{"compound": "Bi2MnGaO6", "space_group": "P1", "method": "r2SCAN+U and HSE06", "electronic permittivity": 5.64, "ionic permittivity": 35.5, "refractive index": 2.38, "birefringence": 0.183, "reflectance below the gap": 0.166, "electronic polarisability [Å³ per formula unit]": 18.0}
{"compound": "monoclinic URbI4", "space_group": "C2/m", "method": "r2SCAN+rVV10", "nearest neighbours (U–I) [Å]": 3.09, "nearest neighbours (Rb–I) [Å]": 3.64}
{"compound": "cubic ZnCoFeTa", "space_group": "F-43m", "method": "DFT (r2SCAN)", "bulk modulus [GPa]": 168}
{"compound": "cubic SnIrRuMn", "space_group": "F-43m", "system": "119Sn Mössbauer spectrum", "method": "DFT (r2SCAN)", "isomer shift against CaSnO3 or SnO2 (Sn) [mm/s]": 1.12, "quadrupole splitting (Sn) [mm/s]": -0.08, "field gradient Vzz (Sn) [×10²¹ V/m²]": 1.00, "field gradient's asymmetry (Sn)": 0.00}
{"compound": "hexagonal Ru3Sc3SiSb2", "space_group": "P-62m", "method": "DFT (r2SCAN)", "mean Bader basin volume (Sc) [Å³]": 10.7, "mean Bader basin volume (Ru) [Å³]": 20.3, "mean Bader basin volume (Si) [Å³]": 12.9, "mean Bader basin volume (Sb) [Å³]": 26.2}
{"compound": "monoclinic Na2Ge3P3", "space_group": "C2/m", "method": "r2SCAN shifted to the HSE06 gap", "calculated onset above band gap [eV]": 0.58, "onset of direct absorption at 10 per μm [eV]": 2.72, "direct absorption at 589 nm [per μm]": 0.27, "efficiency of an ideal solar cell 0.5 μm thick by direct absorption [%]": 13.3}
{"compound": "amorphous tantalum hafnium yttrium oxide (Ta0.68Hf0.18Y0.14O2.27)", "method": "DFT (r2SCAN)", "remark": "a learned potential made the glass", "static dielectric constant": 17.690}
{"compound": "orthorhombic Cs2PO3F", "space_group": "Pnma", "method": "DFT (r2SCAN)", "nearest neighbours (P–O) [Å]": 1.51, "nearest neighbours (P–F) [Å]": 1.65, "nearest neighbours (Cs–O) [Å]": 3.03, "nearest neighbours (Cs–F) [Å]": 3.16}
{"compound": "Mg3BiSb", "space_group": "P3m1", "method": "r2SCAN+rVV10", "vibrational free energy (50 K) [meV/atom]": 26, "vibrational free energy (100 K) [meV/atom]": 20, "vibrational free energy (200 K) [meV/atom]": -4, "vibrational free energy (298 K) [meV/atom]": -39, "vibrational free energy (600 K) [meV/atom]": -190, "vibrational free energy (1000 K) [meV/atom]": -450}
{"compound": "MgTa3Ru4", "space_group": "I4/mmm", "method": "PBEsol with spin–orbit coupling", "plasma energy (a) [eV]": 3.8, "plasma energy (c) [eV]": 2.4}
{"compound": "orthorhombic TiBa3As4", "space_group": "Pnma", "method": "r2SCAN+rVV10", "electrons per atom (filled shells, As 4p)": 4.3, "band centre from the valence band top (filled shells, As 4p) [eV]": -1.60}
{"compound": "MgZrPtCu", "space_group": "F-43m", "method": "DFT (r2SCAN)", "permittivity at 633 nm (ε1)": 3.5, "permittivity at 633 nm (ε2)": 13}
{"compound": "hexagonal PtYP", "space_group": "P63/mmc", "method": "DFT (r2SCAN)", "interband ε2 (3 eV)": 8.4, "interband ε2 (5 eV)": 9.3}
{"compound": "Mg2CdS3", "space_group": "Cc", "system": "on the lattice of Mg2ZnS3", "method": "DFT (PBEsol)", "lowest optical phonon at the zone centre (negative if imaginary) [cm⁻¹]": 38.49, "mean electronic relative permittivity": 4.740, "long-wavelength refractive index (mean over directions)": 2.177}
{"compound": "Fm-3m NaF(100)/Pm-3m SrZrO3(100) interface", "method": "r2SCAN+rVV10", "work of separation [J/m²]": 0.749, "shortest distance across [Å]": 2.25, "interface dipole [eV]": -0.751}
{"compound": "CuMgSe2", "space_group": "P3m1", "method": "DFT (r2SCAN)", "nearest neighbours (Cu–Se) [Å]": 2.41, "nearest neighbours (Mg–Se) [Å]": 2.51}
{"compound": "tetragonal ordered In0.8Ga0.2I", "space_group": "I4/m", "method": "r2SCAN+rVV10", "energy above hull [meV/atom]": 81, "cohesive energy [eV/atom]": 2.51, "density [g/cm³]": 4.91, "formation energy with spin-orbit coupling [eV/atom]": -0.404}
{"compound": "triclinic Cr7P6O24", "space_group": "P-1", "method": "r2SCAN+U", "bulk modulus [GPa]": 142}
{"compound": "rhombohedral NH4MnAs3S6", "space_group": "R3", "method": "DFT (r2SCAN)", "electrons per atom (filled shells, N 2p)": 4.2, "band centre from the valence band top (filled shells, N 2p) [eV]": -9.36, "electrons per atom (filled shells, H 1s)": 0.5, "band centre from the valence band top (filled shells, H 1s) [eV]": -9.37, "electrons per atom (filled shells, Mn 3d)": 5.3, "band centre from the valence band top (filled shells, Mn 3d) [eV]": -2.49}
{"compound": "Pb2CdS2Se", "space_group": "P-3m1", "system": "at 2 GPa", "method": "DFT (r2SCAN)", "lowest optical phonon at the zone centre (negative if imaginary) [cm⁻¹]": 51.15, "mean lattice thermal conductivity at 300 K [W/(m K)]": 1.162, "lattice thermal conductivity across the c axis at 300 K [W/(m K)]": 1.093, "lattice thermal conductivity along the c axis at 300 K [W/(m K)]": 1.299, "mean lattice thermal conductivity at 300 K with a single isotope of each element [W/(m K)]": 1.163}
{"compound": "beta-Ga2O3", "space_group": "C2/m", "system": "Al on Ga's site next to a vacancy of Ga", "method": "hybrid DFT (HSE06)", "remark": "Al_Ga–v_Ga can rearrange into a lower defect; v_Ga can rearrange into a lower defect", "binding energy (positive if they attract) (Fermi level at the conduction band's bottom) [eV]": 0.07, "binding energy (positive if they attract) (between neutral defects) [eV]": -0.09}
{"compound": "triclinic C10H7F3N2O2S", "space_group": "P-1", "method": "r2SCAN+rVV10", "electrons per atom (filled shells, C 2p)": 2.7, "band centre from the valence band top (filled shells, C 2p) [eV]": -4.98, "electrons per atom (filled shells, H 1s)": 0.7, "band centre from the valence band top (filled shells, H 1s) [eV]": -5.78, "electrons per atom (filled shells, O 2p)": 4.8, "band centre from the valence band top (filled shells, O 2p) [eV]": -3.26}
{"compound": "monoclinic PuNa3I6", "space_group": "C2", "method": "r2SCAN+rVV10", "sizes of spin moments (with spin-orbit coupling, Pu) [μB]": 4.76}
{"compound": "monoclinic NiCa2Ge2", "space_group": "C2/m", "method": "DFT (r2SCAN)", "density [g/cm³]": 4.556, "mean distance to the nearest neighbour [Å]": 2.662, "lattice constant a [Å]": 10.70, "lattice constant b [Å]": 4.276, "lattice constant c [Å]": 10.33, "β of the conventional cell [°]": 118.7}